DFT results

Cd3B2Ge3C2 (P-6m2) by PBE → volume of the conventional unit cell 159.9 Å³, number of formula units Z 1